FeAsO4 (P-1) by r2SCAN+U → formation energy relative to the convex hull 0.0 meV atom⁻¹, density 3.92 g/cm³; vs experiment: FeAsO4 (monoclinic, P21/c): density = 4.32 g/cm³ (single crystal, specific gravity)
Ti5In3 (Cmmm) by DFT-HSE06 (remark: without LO-TO splitting) → maximum zone-center phonon frequency (no LO-TO splitting) 274 cm⁻¹
Ti2SiC MAX phase (10-11) by DFT-r2SCAN → surface energy 2.3 J/m^2
Bi4O5I2 (P21) by r2SCAN shifted to the HSE06 gap → absorption threshold for vertical transitions at α = 1 μm⁻¹ 3.48 eV, theoretical absorption threshold measured from the band-gap energy 0.27 eV, absorption threshold for vertical transitions at α = 10 μm⁻¹ 3.83 eV, direct optical absorption coefficient α at λ = 589 nm 0.00 per μm, ideal solar conversion efficiency of a 0.5 micron thick PV cell without phonon-assisted absorption 1.3 %
CsRb2I3 (P-3m1) by r2SCAN+rVV10 → formation energy relative to the convex hull 15 meV atom⁻¹, cohesive energy 2.86 eV per atom, density 3.70 g/cm³, SOC-corrected formation energy -1.713 eV per atom
KBiZn4O7 (P63mc) by DFT-r2SCAN → Zn 3d orbital occupancy per atom 9.9, band center ε_3d − E_VBM of occupied Zn states -4.37 eV, O 2p orbital occupancy per atom 5.2, band center ε_2p − E_VBM of occupied O states -2.44 eV
Pt2In2Te5 (C2/m) by r2SCAN+rVV10 → ΔH_f -0.4 eV per atom
La7AuBr12 (P-1) by r2SCAN+rVV10 → formation energy relative to the convex hull 43 meV atom⁻¹, cohesive energy 4.47 eV per atom, density 5.09 g/cm³, SOC-corrected formation energy -1.918 eV per atom
cubic LuS (100)/cubic MgS (100) contact, fit 2 by r2SCAN+rVV10 with HSE06 band edges (remark: this method failed a lab check: a barrier's change between two metals on one substrate) → n-type barrier height 0.529 eV, p-type barrier height 3.31 eV
Cr2RhB2 (Immm) by r2SCAN + SOC → MAE density 1.53 MJ/m³, MCA energy 0.25 meV per magnetic atom
ordered AlP0.25As0.75 (P-4m2), Be incorporated on the Al sublattice (next to 4 As), sublattice concentration 1/16 by mBEEF (remark: doubtful: it includes the strain energy of another functional's geometry) → substitutional energy 1.7 eV
Y2Se3 (C2/m), +3% biaxial strain in the (001) plane by mBJ → theoretical E_g 1.9 eV
K2Zn3Bi3 (P63/mcm) by r2SCAN+rVV10 → ΔH_f -0.1 eV per atom
La3NbO7 (Pnma) by DFT-r2SCAN → frequency of the highest phonon mode 821 cm⁻¹, average phonon wavenumber 295 cm⁻¹, Θ_D from the first moment of the phonon DOS 566 K, width of the largest phonon bandgap 22 cm⁻¹, vibrational zero-point energy 54.9 meV atom⁻¹, c_v at 298 K 0.363 J/(g K)
In2ZrF6 (P-3m1) by r2SCAN+rVV10 → electron band mass 0.60 mₑ
InAsO4 (I41/amd), calculated at 600 K by DFT-r2SCAN → κ_L 3.2 W/m-K, isotope-pure lattice thermal conductivity (LTC) 3.2 W/m-K, lattice thermal conductivity of a polycrystal with 100 nm grains 2.8 W/m-K, phonon thermal diffusivity 1.0 mm²/s, C_V 3.11 MJ/(m³ K), anharmonic phonon linewidth as a percentage of phonon frequency (weighted by heat capacity) 5.4
MoPd3Si5 (P3m1) by DFT-HSE06 → D(E) averaged from about 0.2 eV below to about 0.2 eV above E_F 0.332 states/eV per atom
Cd3BeS4 (I-42m), hole carriers by r2SCAN + SOC → Seebeck coefficient (1e+18 cm⁻³ doping, 600 K) 701 μV/K, Seebeck coefficient (1e+19 cm⁻³ doping, 600 K) 504 μV/K, Seebeck coefficient (1e+20 cm⁻³ doping, 600 K) 312 μV/K, Seebeck coefficient (1e+21 cm⁻³ doping, 600 K) 148 μV/K
melilite-type Eu2MnSi2O7 by PBEsol+U → highest polar LO phonon frequency 1036 cm⁻¹
Na3Ca3AlSb4 (P63mc), calculated at 300 K by r2SCAN+rVV10 → cubic-to-harmonic force ratio in percent at classical thermal displacements 22, four-phonon scattering as a percentage of all scattering of heat-carrying phonons 8, tunnelling contribution as a percentage of thermal conductivity 19
KHgSb (P63/mmc), n-type conduction by HSE06 + SOC → peak thermoelectric power factor per relaxation time at 300 K 4.5 ×10¹⁰ W/(m K² s), peak thermoelectric power factor per relaxation time at 600 K 13 ×10¹⁰ W/(m K² s), peak thermoelectric power factor per relaxation time at 900 K 22 ×10¹⁰ W/(m K² s)
amorphous arsenic-tellurium-selenium (40 at.% As, 17 at.% Te and 43 at.% Se) by r2SCAN+rVV10 (remark: a learned potential made the glass) → ion-clamped dielectric constant 10.2, static dielectric constant 15.2
LaRh6As4 (P-6m2) by DFT-r2SCAN → imaginary part of the dielectric constant due to interband transitions at 0.5 eV 33, imaginary part of the dielectric constant due to interband transitions at 0.75 eV 27, imaginary part of the dielectric constant due to interband transitions at 1 eV 22, imaginary part of the dielectric constant due to interband transitions at 1.25 eV 20, imaginary part of the dielectric constant due to interband transitions at 1.5 eV 21, imaginary part of the dielectric constant due to interband transitions at 2 eV 23
ordered In0.125Al0.875N (Cm), missing Al atom, Wyckoff position 2a (0.09, 0, 0.67) by r2SCAN with HSE06 band edges → FWHM at 300 K of the luminescence from electron capture by a centre of charge -2 0.55 eV